DFT results

[r2SCAN with spin–orbit coupling] Ti₂MnFePt₂Ga₂ in P4̄m2, No. 115: orbital moments (spins along c, Ti) = -0.006 μB, orbital moments (spins along a, Ti) = 0.002 μB
[r2SCAN with spin–orbit coupling] HfMoCr in Imma, No. 74: orbital moments (spins along c, Cr) = -0.050 μB, orbital moments (spins along b, Cr) = -0.040 μB
[r2SCAN with spin–orbit coupling] Mn2WGe in I4/mmm: orbital moments (spins along a, Mn) = 0.042 μB
[r2SCAN with spin–orbit coupling] KV(SO₄)₂ in R3̄, No. 148: orbital moments (spins along c, V) = -0.028 μB, orbital moments (spins along a, V) = -0.035 μB
[r2SCAN with spin–orbit coupling] La2Mn2C2N in C2/m: orbital moments (spins along [0.46 0 1], C) = -0.002 μB
[r2SCAN with spin–orbit coupling] ScCrPd₄Ga₂ in P4/mmm, No. 123: orbital moments (spins along c, Pd) = 0.004 μB, orbital moments (spins along a, Pd) = 0.000 μB
[r2SCAN with spin–orbit coupling] YVFe₂ in P4/mmm, No. 123: orbital moments (spins along c, V) = -0.020 μB, orbital moments (spins along a, V) = -0.028 μB, orbital moments (spins along a, Fe) = 0.057 μB
[r2SCAN with spin–orbit coupling] Ta₄Co₂C in Fd3̄m, No. 227: orbital moments (spins along a, Co) = 0.119 μB